DFT results

[PET-MAD scaled to r2SCAN, in a cluster expansion on structures that the potential relaxed and DFT didn't] LiLaSnSi in Cmcm, pair: Si Sn: order–disorder temperature T_OD from a cluster expansion fitted to ML-potential energies and scaled to DFT = 1498 K, antisite concentration at 1000 K from a DFT-scaled cluster expansion of a machine-learned potential = 8.3 %, ordering energy from an MLIP-based cluster expansion, scaled to DFT = 43 meV/atom